Computed values

| Crystal | Space group | Functional | Result |
|---|---|---|---|
| cubic NiNa₂H₆ | Fm-3m | r2SCAN + spin-orbit coupling | r²SCAN bandgap including SOC 3.43 eV |
| 1T-SiTe₂ | P-3m1 | r2SCAN+rVV10 | free-carrier plasma energy without interband screening 3.50 eV; smallest principal Drude plasma energy ħω_p 1.67 eV; lowest-energy plasmon 17.65 eV; solar absorptance of an opaque sample 61 %; daylight transmission at 10 nm thickness 42 %; width of the energy range where the principal components of Re ε differ in sign 0.30 eV |